According to r2SCAN with HSE06 band edges, the Cl interstitial in hafnon (HfSiO4) (in the growth that favours it most) has an E_f(q = +5, E_F = E_VBM) of 1.57 eV, an E_f(q = +4, E_F = E_VBM) of 1.40 eV, an E_f(q = +2, E_F = E_VBM) of 4.18 eV, an E_f(q = +1, E_F = E_VBM) of 4.90 eV, an E_f(q = 0, E_F = E_VBM) of 7.58 eV and an E_f(q = -1, E_F = E_VBM) of 10.15 eV. According to GW (G₀W₀@r2SCAN), trigonal SrIr2P2 (No. 154) has a computed minimum direct band gap of 0.48 eV, a VBM quasiparticle weight Z of 0.75 and a QP renormalization factor Z_CBM of 0.75. According to HSE06 hybrid DFT, triclinic C16H8F8I4S2 (No. 2) has a computed minimum direct band gap of 4.23 eV, a computed band gap including spin-orbit coupling of 4.11 eV and a computed minimum direct band gap with spin-orbit coupling of 4.20 eV. According to r2SCAN meta-GGA, Sc11Ag4Al9 (Cmmm) has a real permittivity ε′ at 633 nm of -1.2 and an imaginary dielectric function ε_2(633 nm) of 24. At the GLLB-SC level, monoclinic Na2Ga2OSe3 (No. 5) shows a computed lowest direct band-gap energy E_dir of 3.724 eV. According to HSE06 hybrid DFT, LaAsO4 (I41/amd) has a computed minimum direct band gap of 6.12 eV and a computed band gap including spin-orbit coupling of 6.11 eV. According to HSE06 hybrid DFT, an O self-interstitial in orthorhombic Hg2GeO4 (No. 70) has a (1+/0) level relative to the valence band maximum of 0.76 eV, a donor ionization energy (1+/0) of 1.53 eV, a (0/2−) level relative to the valence band maximum of 2.09 eV and a (0/2−) level's depth below the conduction band minimum of 0.20 eV. At the r2SCAN+U level, Cs3K2VF9 (C2/m) shows a minimum V–F interatomic distance of 1.84 Å, a minimum K–F interatomic distance of 2.48 Å and a minimum Cs–F interatomic distance of 2.88 Å.